Within r2SCAN+rVV10, AgTe4 in C2 is found to have a crystallographic density Dx of 6.59 g cm⁻³, an energy above the convex hull of competing phases of 21 meV atom⁻¹ and a cohesion energy of 2.64 eV per atom. Ir3Ti2Mg in P4/mmm was studied in DFT (r2SCAN), where its crystallographic density Dx equals 12.87 g cm⁻³, its average nearest-neighbor distance ⟨dNN⟩ equals 2.646 angstrom, its a-axis lattice constant equals 2.998 angstrom, its c lattice constant equals 10.00 angstrom and its average Ti-site bond length (12 nearest neighbors) equals 2.773 angstrom. Within DFT (r2SCAN), MoLaN3 in C2/c is found to have a crystallographic density Dx of 5.63 g cm⁻³, an energy above the convex hull of competing phases of -10 meV atom⁻¹ and a cohesion energy of 5.89 eV per atom. Within DFT (r2SCAN), TlNi4BaAs4 in Cmmm is found to have a crystallographic density Dx of 7.31 g cm⁻³, an energy above the convex hull of competing phases of 13 meV atom⁻¹, a cohesion energy of 3.91 eV per atom and a DOS at the Fermi level of 0.61 per eV per atom. Within DFT (r2SCAN), Fe0.73Co0.15Ta0.12 glass (remark: a learned potential made the glass; some cells are partly ordered) is found to have a mass density ρm of 9.44 g cm⁻³. SnCdAg2Se4 in Ama2 was studied in DFT (r2SCAN), where its crystallographic density Dx equals 5.590 g cm⁻³, its average nearest-neighbor distance ⟨dNN⟩ equals 2.577 angstrom, its a-axis lattice constant equals 8.870 angstrom, its b-axis lattice constant equals 8.552 angstrom and its c lattice constant equals 11.95 angstrom. When SnCdAg2Se4 (orthorhombic, Cmc21) is measured, the density is 5.821 g/cm³ (X-ray density). Within DFT (r2SCAN), amorphous Fe67B27Ta6 (remark: a learned potential made the glass) is found to have a dens. of 8.205 g cm⁻³, an average CN of 12.07, an average distance between bonded atoms of 2.459 angstrom and a formation energy of -0.020 eV per atom. C10H10AgClN4O4S in P2_12_12 was studied in r2SCAN+rVV10, where its crystallographic density Dx equals 2.16 g cm⁻³. Mn2CaSi2 in I4/mmm was studied in DFT (r2SCAN), where its crystallographic density Dx equals 3.89 g cm⁻³, its energy above the convex hull of competing phases equals -25 meV atom⁻¹, its cohesion energy equals 4.07 eV per atom and its DOS at the Fermi level equals 0.33 per eV per atom. ZnBaGe in P-6m2 was studied in DFT (r2SCAN), where its crystallographic density Dx equals 5.546 g cm⁻³, its average nearest-neighbor distance ⟨dNN⟩ equals 2.872 angstrom, its a-axis lattice constant equals 4.400 angstrom, its c lattice constant equals 4.918 angstrom and its average Zn-site bond length (3 nearest neighbors) equals 2.540 angstrom. Al4InZnAs5Te in Pmc2_1 was studied in DFT (r2SCAN), where its crystallographic density Dx equals 4.44 g cm⁻³, its energy above the convex hull of competing phases equals 26 meV atom⁻¹ and its cohesion energy equals 3.46 eV per atom. Within DFT (PBEsol), ZnAlSbTe in Pca21 is found to have a crystallographic density Dx of 4.98 g cm⁻³ and an energy above the convex hull of competing phases of 14 meV atom⁻¹.